{"formula": "Sr2Pt3Zn4Al", "sg": "P-4m2", "xc": "r²SCAN", "worst-axis ρ0λ [×10⁻¹⁶ Ω m²]": 33.5}
{"formula": "Zr₃SnO₄F₆", "sg": "No. 225", "xc": "HSE", "calculated electronic band gap [eV]": 3.30}
{"formula": "Ni4Ge3As9", "sg": "Cm", "xc": "r²SCAN", "average partial charge on nickel by Bader partitioning [e]": -0.02, "average partial charge on germanium by Bader partitioning [e]": 0.18, "average partial charge on arsenic by Bader partitioning [e]": -0.05}
{"formula": "Ge₄SeTe₃", "sg": "No. 8", "xc": "PET-MAD-S 1.6 (machine-learned potential)", "compression modulus [GPa]": 31}